DFT results

monoclinic HfO₂, Ba_Hf-Liᵢ pair
functional: PBE0
remark: at or just beyond a band edge in HSE06
trap level Et − Ev (-/3-): 6.09 eV
trap depth Ec − Et (-/3-): 0.35 eV

rhombohedral Mn₃TiVZr (R3m, no. 160)
functional: r²SCAN
formation enthalpy: -0.17 eV per atom

Tl₂O(0001) deposited on BaAl₂O₄(0001)
functional: r2SCAN+rVV10 with HSE06 band edges
VBM of Tl₂O relative to BaAl₂O₄: 2.14 eV
CBM of Tl₂O relative to BaAl₂O₄: -2.53 eV

tetragonal ordered HgTe₀.₇₅S₀.₂₅ (P4̄m2, no. 115)
functional: r2SCAN+rVV10
per-atom electron population of the occupied S(3p) states: 5.0
S 3p-band center vs. EF (occupied states): -3.00 eV